Simulation summary

formula	space group	case	theory	remark	result
Te	R-3	electrons	HSE06 with spin–orbit coupling	-	highest power factor normalised by the relaxation time at room temperature 41 ×10¹⁰ W/(m K² s); highest power factor normalised by the relaxation time at 600 K 95 ×10¹⁰ W/(m K² s); highest power factor normalised by the relaxation time at 900 K 130 ×10¹⁰ W/(m K² s)
tetragonal CuAl2(211) on tetragonal ZnSnSb2(110)	-	-	r2SCAN+rVV10	this method failed a lab check: work of separation	interfacial work of separation 1.26 J m-2
Ag1 Cs2 I6 Pm1	P-3m1	-	r2SCAN+rVV10	-	conduction-band effective mass parallel to the ab plane 0.56 mₑ; electron effective mass along [001] 8.6 mₑ
B8 Hf5 Pb1 Sn1	P-6m2	-	r²SCAN	-	E_f -0.9 eV per atom